Simulation summary

- cubic TiVTc2 [Fm-3m]: r²SCAN shear modulus μ 99 GPa, Young's modulus E 261 GPa
- tetragonal CrVAsO6 [P42nm], at T = 300 K: r2SCAN+U lattice heat conductivity 26 W m-1 K-1, lattice thermal conductivity κ_pure of isotopically pure material 26 W m-1 K-1, lattice thermal conductivity at a grain size of 100 nm 13 W m-1 K-1, lattice thermal diffusivity 8.6 mm²/s, isochoric volumetric heat capacity 2.99 MJ/(m³ K), heat-capacity-weighted phonon–phonon linewidth in per cent of frequency 0.93